Within r²SCAN+rVV10, C17H20AlNS (P-1) is found to have an electron density of states mass of 8.7 m_e, an effective density of conduction states at 300 K of 6.5e+20 per cm³, a distance to the next conduction band of 0.02 eV, a hole mass of 12 m_e, a hole density of states mass of 9.9 m_e and an effective density of valence states at 300 K of 7.8e+20 per cm³.
Within HLE17, Pd incorporated on the Mg sublattice (Pd_Mg) in pyrite-type magnesium peroxide (1 in 16) is found to have a net spin moment of the cell of 1.99 μB and a largest spin moment on one atom of 1.238 μB.